First-principles data

r2SCAN+U+rVV10 shifted to the HSE06 gap gives CrPbRbCl$_6$ in P312, No. 149 an onset of direct absorption at 1 per μm of 3.53 eV, a theoretical onset above band gap of 0.09 eV, an onset of direct absorption at 10 per μm of 4.79 eV, a direct absorption at 589 nm of 0.00 per μm and an efficiency of an ideal solar cell 0.5 μm thick by direct absorption of 0.5 %.
r2SCAN shifted to the HSE06 gap predicts that BaBi2Ta2O9 in I4/mmm has an onset of direct absorption at 1 per μm of 4.25 eV, a theoretical onset above band gap of 0.72 eV, an onset of direct absorption at 10 per μm of 4.89 eV, a direct absorption at 589 nm of 0.00 per μm and an efficiency of an ideal solar cell 0.5 μm thick by direct absorption of 0.0 %.
r2SCAN shifted to the HSE06 gap gives Rb3NbF8 in P63mc an onset of direct absorption at 1 per μm of 5.37 eV, a theoretical onset above band gap of 0.36 eV, an onset of direct absorption at 10 per μm of 7.69 eV, a direct absorption at 589 nm of 0.00 per μm and an efficiency of an ideal solar cell 0.5 μm thick by direct absorption of 0.0 %.
r2SCAN+rVV10 shifted to the HSE06 gap gives C$_6$H$_{10}$O$_3$N$_2$·H$_2$O in P1, No. 1 an onset of direct absorption at 1 per μm of 6.22 eV, a theoretical onset above band gap of 0.27 eV, an onset of direct absorption at 10 per μm of 6.38 eV, a direct absorption at 589 nm of 0.00 per μm and an efficiency of an ideal solar cell 0.5 μm thick by direct absorption of 0.0 %.
r2SCAN+U shifted to the HSE06 gap gives CoBa$_2$F$_6$ in C2/m, No. 12 an onset of direct absorption at 1 per μm of 7.10 eV, a theoretical onset above band gap of 2.10 eV, an onset of direct absorption at 10 per μm of 8.34 eV, a direct absorption at 589 nm of 0.00 per μm and an efficiency of an ideal solar cell 0.5 μm thick by direct absorption of 0.0 %.
r2SCAN shifted to the HSE06 gap gives Zr$_3$Tl$_2$OF$_{12}$ in R$\bar{3}$m, No. 166 an onset of direct absorption at 1 per μm of 5.86 eV, a theoretical onset above band gap of 0.17 eV, an onset of direct absorption at 10 per μm of 6.39 eV, a direct absorption at 589 nm of 0.00 per μm and an efficiency of an ideal solar cell 0.5 μm thick by direct absorption of 0.0 %.
r2SCAN shifted to the HSE06 gap predicts that K3Ho(PO4)2 in P21/m (remark: 4f levels left out) has an onset of direct absorption at 1 per μm of 7.56 eV, a theoretical onset above band gap of 0.52 eV, an onset of direct absorption at 10 per μm of 7.95 eV, a direct absorption at 589 nm of 0.00 per μm and an efficiency of an ideal solar cell 0.5 μm thick by direct absorption of 0.0 %.
r2SCAN+U shifted to the HSE06 gap gives Fe$_2$Sr$_3$O$_5$Cl$_2$ in I4/mmm, No. 139 an onset of direct absorption at 1 per μm of 3.85 eV, a theoretical onset above band gap of 0.19 eV, an onset of direct absorption at 10 per μm of 3.99 eV, a direct absorption at 589 nm of 0.00 per μm and an efficiency of an ideal solar cell 0.5 μm thick by direct absorption of 0.2 %.